Simulation summary

Compound; Case; Theory; Remark; Energy gain upon self-trapping [eV]
icosahedral boron arsenide (B₆As); self-trapped hole (STH); DFT-r2SCAN; no self-trapped carrier was found; 0.00